DFT results

| crystal | symmetry | theory | remark | result |
|---|---|---|---|---|
| VCo3 | P6_3/mmc | vdW-DF-cx | - | net magnetic moment 0.00 μB per formula unit |
| CdI2-type CoBr2 | - | r²SCAN+U+rVV10 | - | magnetic moment 0.00 μB/formula unit |
| Ca2LaMn2O7 | Cmc2_1 | DFT (r2SCAN) | the magnetic order is undecided | magnetic moment 0.00 μB/formula unit |
| TlNbSe2 | P-6m2 | r²SCAN+rVV10 | - | total spin moment 0.00 μB per formula unit |